DFT results

We ran r2SCAN meta-GGA on Sr2YNbO6 in #14 and found that its highest zone-centre vibrational wavenumber excluding the longitudinal-optical (LO) shift is 780 cm-1, its position of the strongest Raman peak between 700 and 1400 cm⁻¹ is 780 cm-1, its scattering efficiency S of the strongest band at Raman shifts from 700 to 1400 cm⁻¹ is 95.2 10⁻⁹ per cm and steradian, its area of the most intense Raman band in the 700–1400 cm⁻¹ range as a percentage of the full-spectrum area is 29 % and its differential Raman cross-section per unit volume summed over all non-LO lines between 700 and 1400 cm⁻¹ is 95.2 10⁻⁹ per cm and steradian.